Simulation summary

We ran PET-OMat-S (machine-learned potential) on Zn3CoN (space group P4/mmm) and found that its unit-cell volume (Z = 1) is 64.99 Å³.
We ran r2SCAN+rVV10 on NaTiF5 (space group P21/c) and found that its unit-cell volume (Z = 4) is 360.6 Å³ and its volume per atom is 12.88 Å³.
When BeCuGaSe3 (space group Cm) is calculated with r2SCAN+SOC, the unit-cell volume (12 atoms) is 242.1 Å³.
We ran PBE+U on LiCrW2O8 (space group C2/c) and found that its unit-cell volume (Z = 4) is 540.5 Å³.
When CaMgGa2Al (space group F222) is calculated with GGA-PBEsol, the unit-cell volume (20 atoms) is 411.0 Å³ and the volume per atom is 20.55 Å³.
We ran r²SCAN on Ag1 Ni2 Sn1 (space group Cmcm, No. 63) and found that its unit-cell volume is 231.4 Å³, its number of atoms in the cell is 16 and its volume per atom is 14.46 Å³.
We ran r²SCAN on Cs2(NO2)(NO3) (space group Ima2) and found that its unit-cell volume (36 atoms) is 691.6 Å³ and its volume per atom is 19.21 Å³.
When Hf2 Pb1 W1 (space group P4/mmm, No. 123) is calculated with r²SCAN, the unit-cell volume (4 atoms) is 81.52 Å³.
We ran MACE-MPA-0 (machine-learned potential) on Ca1 Mg1 O8 Pt3 (space group R3m, No. 160) and found that its unit-cell volume (hexagonal axes) is 499.9 Å³ and its number of formula units Z is 3.
When Al4 B1 Sb5 (space group I$\bar{4}$, No. 82) is calculated with GGA-PBEsol, the unit-cell volume is 530.6 Å³, the number of atoms in the cell is 20 and the volume per atom is 26.53 Å³.
When Ge3 O8 Sn1 (space group Immm, No. 71) is calculated with GGA-PBE, the unit-cell volume is 251.5 Å³ and the number of formula units Z is 2.
When C3 Ge1 Si12 (space group Pm, No. 6) is calculated with PET-OMAD-S (machine-learned potential), the unit-cell volume is 256.7 Å³, the number of formula units Z is 1 and the volume per atom is 16.05 Å³.
When Mo1 Ti1 (space group Cmmm, No. 65) is calculated with PET-MAD-S 1.6 (machine-learned potential), the unit-cell volume (Z = 2) is 63.95 Å³ and the volume per atom is 15.99 Å³.
When Cu2CdSiS4 (space group I-42m) is calculated with r²SCAN, the unit-cell volume (Z = 2) is 304.8 Å³.
We ran GGA-PBEsol on Lu1 S2 Tl1 (space group R$\bar{3}$m, No. 166) and found that its unit-cell volume (hexagonal axes) is 288.4 Å³ and its number of atoms in the cell is 12.
We ran GGA-PBEsol on Ba1 F4 Ge1 (space group P4/mmm, No. 123) and found that its unit-cell volume is 97.06 Å³ and its number of formula units Z is 1.
When Cd3ZnTe2Se2 (space group Pmn21) is calculated with r2SCAN+rVV10, the unit-cell volume is 475.2 Å³ and the number of formula units Z is 2.
We ran PBE+U on Sr3CoIrO6 (space group C2/c) and found that its unit-cell volume is 613.8 Å³, its number of formula units Z is 4 and its volume per atom is 13.95 Å³.
When K2Ba2ZrSb2Te2 (space group P21/c) is calculated with r²SCAN, the unit-cell volume (36 atoms) is 1594 Å³ and the volume per atom is 44.29 Å³.
When Cu2 S2 Sr1 (space group I4/mmm, No. 139) is calculated with r²SCAN, the unit-cell volume (10 atoms) is 178.0 Å³.
When In2AlSb3 (space group I-4m2) is calculated with GGA-PBEsol, the unit-cell volume is 392.9 Å³ and the number of formula units Z is 2.
We ran r²SCAN on As1 Cr1 Rh1 (space group P$\bar{6}$2m, No. 189) and found that its unit-cell volume is 134.5 Å³ and its number of atoms in the cell is 9.
We ran r2SCAN+rVV10 on C20H14BrClN2O2 (space group P-1) and found that its unit-cell volume is 849.6 Å³ and its number of atoms in the cell is 80.
When Ca4 Si1 Zn3 (space group Pmm2, No. 25) is calculated with GGA-PBEsol, the unit-cell volume (8 atoms) is 199.4 Å³.